| formula | theory | valence offset (film less substrate) [eV] | conduction offset (film less substrate) [eV] |
|---|---|---|---|
| orthorhombic BaCO<sub>3</sub>(001)/trigonal HfS<sub>2</sub>(0001) stack | r2SCAN+rVV10 with HSE06 band edges | 0.414 | 4.83 |
| cubic Na<sub>2</sub>Se(110)/cubic Lu<sub>2</sub>Ti<sub>2</sub>O<sub>7</sub>(110) stack | r2SCAN+rVV10 with HSE06 band edges | 1.96 | 0.632 |